DFT results

crystal, space group, method, result
TiNbGe, Pmmn, PET-OMAD-S (machine-learned potential), volume of the conventional unit cell 99.26 Å³; number of atoms in the cell 6; volume per atom 16.54 Å³
In6PAs5, Pm, GFN1-xTB (tight binding), volume of the conventional unit cell 333.8 Å³; number of atoms in the cell 12
ZrHf3CN3, Pm-3m, PET-OMAD-S (machine-learned potential), unit-cell volume (8 atoms) 93.38 Å³
In2STe2, Imm2, r²SCAN, cell volume V 340.4 Å³; number of atoms in the cell 10
rubidium (Rb), Fddd, r²SCAN, cell volume (16 atoms) 1556 Å³
AgNa2BiBr6, R3, PET-MAD-S 1.6 (machine-learned potential), unit-cell volume (hexagonal axes) 919.1 Å³; number of atoms in the cell 30
ScAsS3, Cmc21, rev-vdW-DF2, cell volume V 428.8 Å³; number of formula units Z 4
GaY3Si3, Imm2, GGA-PBEsol, conventional cell volume (Z = 2) 285.2 Å³